Calculated properties

Within r2SCAN+DMFT at 600 K with a fixed double counting, filled skutterudite Fe4LaP12 is found to have a magnetic-ion contribution to the states at the poorer edge of the DMFT gap (0 if there is no gap or a wide band sets it) of 0.00 %.

RuOs2O6 (space group P42/mnm) (double counting: fixed, bands: pbesol, kelvin: 600) was studied in PBEsol+DMFT at 600 K with a fixed double counting, where its magnetic-ion contribution to the states at the poorer edge of the DMFT gap (0 if there is no gap or a wide band sets it) equals 0.00 %.

Fe6MoTa2 (space group P63mc, No. 186) (double counting: fixed, bands: pbesol, kelvin: 600) was studied in PBEsol+DMFT at 600 K with a fixed double counting, where its magnetic-ion contribution to the states at the poorer edge of the DMFT gap (0 if there is no gap or a wide band sets it) equals 0.00 %.

V2GeN (space group P63/mmc) (double counting: fixed, bands: r2scan, kelvin: 600) was studied in r2SCAN+DMFT at 600 K with no U on the anions and a fixed double counting, where its magnetic-ion contribution to the states at the poorer edge of the DMFT gap (0 if there is no gap or a wide band sets it) equals 0.00 %.